DFT results

Compound, Symmetry, Functional, Result
potassium cerium neptunium sulfide K₂CeNp₂S₆, C2/m, r²SCAN+rVV10, Nv at 300 K 6.2e+20 cm^-3; splitting between the top valence band and the next same-spin band 0.00 eV; magnitude of the VBM offset between spin channels 1.72 eV
cesium copper chloride CsCuCl₃, C2/m, r²SCAN+rVV10, Nv at 300 K 3.5e+20 cm^-3; splitting between the top valence band and the next same-spin band 0.09 eV; magnitude of the VBM offset between spin channels 0.20 eV
LiCo2TeO6, P1, r²SCAN+U, Nv at 300 K 4.5e+20 cm^-3; splitting between the top valence band and the next same-spin band 0.02 eV; magnitude of the VBM offset between spin channels 0.09 eV
CoMn₂Fe₃P₆O₂₄, P1, r²SCAN+U, Nv at 300 K 2.4e+20 cm^-3; splitting between the top valence band and the next same-spin band 0.05 eV; magnitude of the VBM offset between spin channels 0.01 eV
MgMn₂P₂O₈F₂, P1, r²SCAN+U, Nv at 300 K 3.8e+20 cm^-3; splitting between the top valence band and the next same-spin band 0.41 eV; magnitude of the VBM offset between spin channels 0.68 eV
lithium plutonium oxide LiPuO₂, P2₁/c, r²SCAN, Nv at 300 K 1.8e+21 cm^-3; splitting between the top valence band and the next same-spin band 0.00 eV
calcium vanadium oxide CaV₂O₄, P1, r²SCAN+U, Nv at 300 K 1.9e+20 cm^-3; splitting between the top valence band and the next same-spin band 0.06 eV; magnitude of the VBM offset between spin channels 0.20 eV
PuPO₄F, Pnma, r²SCAN, Nv at 300 K 1.6e+20 cm^-3; splitting between the top valence band and the next same-spin band 0.00 eV; magnitude of the VBM offset between spin channels 0.73 eV
PuBa₅N₄F₂, Amm2, r²SCAN, Nv at 300 K 2e+20 cm^-3; splitting between the top valence band and the next same-spin band 0.00 eV; magnitude of the VBM offset between spin channels 0.33 eV
NaAgMnI4, I-4, r²SCAN+U+rVV10, Nv at 300 K 7.9e+19 cm^-3; splitting between the top valence band and the next same-spin band 0.00 eV; magnitude of the VBM offset between spin channels 0.33 eV
cobalt technetium oxide CoTc₂O₈, P3̄m1, r²SCAN+U+rVV10, Nv at 300 K 3.3e+20 cm^-3; splitting between the top valence band and the next same-spin band 0.15 eV; magnitude of the VBM offset between spin channels 0.66 eV
C₁₅H₁₅CuNO₅, P2₁, r²SCAN+rVV10, Nv at 300 K 8.1e+20 cm^-3; splitting between the top valence band and the next same-spin band 0.00 eV; magnitude of the VBM offset between spin channels 0.08 eV
MnCsGe₂Br₈, P1̄, r²SCAN+U+rVV10, Nv at 300 K 8.9e+19 cm^-3; splitting between the top valence band and the next same-spin band 0.05 eV; magnitude of the VBM offset between spin channels 0.11 eV
Ba2MnPuO6, Fm-3m, r²SCAN+U, Nv at 300 K 7.9e+19 cm^-3; splitting between the top valence band and the next same-spin band 0.18 eV; magnitude of the VBM offset between spin channels 1.67 eV
TiCe₆Si₂S₁₄, P3, r²SCAN, Nv at 300 K 2.8e+20 cm^-3; splitting between the top valence band and the next same-spin band 0.00 eV; magnitude of the VBM offset between spin channels 1.72 eV
Rb2MoF7, Pmn21, r²SCAN+U, Nv at 300 K 1e+21 cm^-3; splitting between the top valence band and the next same-spin band 0.00 eV; magnitude of the VBM offset between spin channels 2.29 eV
TlFe₃S₂O₁₄H₆, R3̄m, r²SCAN+U, Nv at 300 K 2.6e+19 cm^-3; splitting between the top valence band and the next same-spin band 0.69 eV; magnitude of the VBM offset between spin channels 0.09 eV
nickel manganese chromium sulfide NiMn₃Cr₈S₁₆, R3m, r²SCAN, Nv at 300 K 1.9e+20 cm^-3; splitting between the top valence band and the next same-spin band 0.21 eV; magnitude of the VBM offset between spin channels 0.43 eV
Li2MgUS4, P2/m, r²SCAN, Nv at 300 K 1.6e+20 cm^-3; splitting between the top valence band and the next same-spin band 0.45 eV; magnitude of the VBM offset between spin channels 1.76 eV
GdRb₃Si₂O₇, P6₃/mmc, r²SCAN, Nv at 300 K 2.2e+20 cm^-3; splitting between the top valence band and the next same-spin band 0.00 eV; magnitude of the VBM offset between spin channels 0.00 eV
GaNb4Te4Se4, F-43m, r²SCAN+rVV10, Nv at 300 K 2e+20 cm^-3; splitting between the top valence band and the next same-spin band 0.22 eV; magnitude of the VBM offset between spin channels 0.17 eV
dysprosium molybdenum oxide Dy₂Mo₂O₇, I4₁/a, r²SCAN+U, Nv at 300 K 1.7e+20 cm^-3; splitting between the top valence band and the next same-spin band 0.05 eV; magnitude of the VBM offset between spin channels 1.97 eV
AcV₃B₄O₁₂, R3, r²SCAN+U, Nv at 300 K 1.1e+21 cm^-3; splitting between the top valence band and the next same-spin band 0.03 eV; magnitude of the VBM offset between spin channels 1.51 eV
MnVAsO6, P-31c, r²SCAN+U, Nv at 300 K 5.5e+19 cm^-3; splitting between the top valence band and the next same-spin band 0.31 eV; magnitude of the VBM offset between spin channels 1.46 eV
lithium silver plutonium selenide LiAgPu₂Se₄, P2/m, r²SCAN, Nv at 300 K 1.3e+19 cm^-3; splitting between the top valence band and the next same-spin band 0.21 eV; magnitude of the VBM offset between spin channels 0.83 eV
C₁₂H₁₄CuN₄O₄, P2₁, r²SCAN+rVV10, Nv at 300 K 7.4e+20 cm^-3; splitting between the top valence band and the next same-spin band 0.00 eV; magnitude of the VBM offset between spin channels 0.59 eV
LiZnNiF6, P42nm, r²SCAN+U, Nv at 300 K 7.7e+20 cm^-3; splitting between the top valence band and the next same-spin band 0.00 eV; magnitude of the VBM offset between spin channels 0.50 eV
AgB₂O₄, I4̄2d, r²SCAN, Nv at 300 K 1.9e+20 cm^-3; splitting between the top valence band and the next same-spin band 0.00 eV; magnitude of the VBM offset between spin channels 0.24 eV
aluminum chromium fluoride AlCrF₅, Immm, r²SCAN+U, Nv at 300 K 7.2e+20 cm^-3; splitting between the top valence band and the next same-spin band 1.08 eV
In3NpCl7, Cm, r²SCAN+rVV10, Nv at 300 K 4.1e+19 cm^-3; splitting between the top valence band and the next same-spin band 0.40 eV; magnitude of the VBM offset between spin channels 0.21 eV
thallium silver fluoride TlAg₆F₁₂, R3̄, r²SCAN, Nv at 300 K 8.8e+20 cm^-3; splitting between the top valence band and the next same-spin band 0.00 eV; magnitude of the VBM offset between spin channels 0.39 eV
sodium cerium scandium chloride NaCeScCl₆, C2/c, r²SCAN+U, Nv at 300 K 3.2e+20 cm^-3; splitting between the top valence band and the next same-spin band 0.00 eV